Calculated properties

We ran r²SCAN on Ca3GaAs3 (space group No. 62) and found that its hydrostatic bulk modulus is 49.2 GPa.
When AgInP2O7 (space group No. 14) is calculated with r²SCAN, the hydrostatic bulk modulus is 74.0 GPa.
We ran r2SCAN+rVV10 on C7H6AgN5 (space group No. 14) and found that its hydrostatic bulk modulus is 19.2 GPa.
When PbB5O7F3 (space group Cmc21) is calculated with r²SCAN, the hydrostatic bulk modulus is 32.7 GPa.